Calculations on Li15Ge4 (I-43d) with r²SCAN yield a phonon energy below which half of the resistivity at 77 K lies of 14 meV.
With PBEsol + SOC, we obtain for Pd5SnSi (P4/mmm) a phonon energy below which half of the resistivity at 77 K lies of 10 meV.
With r²SCAN, we obtain for LaIn2Ge (P4mm) a phonon energy below which half of the resistivity at 77 K lies of 11 meV.
With r²SCAN, we obtain for Nb5Ge (Cmmm) a phonon energy below which half of the resistivity at 77 K lies of 16 meV.